[r²SCAN] Sr2NiHfS5 (strontium nickel hafnium sulfide) (space group Cmc21, no. 36): shear modulus = 26.6 GPa, Young's modulus = 68.1 GPa, Poisson ratio = 0.28, density = 4.70 g/cm³, hydrostatic bulk modulus = 50.2 GPa, universal anisotropy index = 0.67
[r²SCAN] AgBi3O6 (silver bismuth oxide) (space group P21/c, no. 14): shear modulus = 28 GPa, Young's modulus = 77 GPa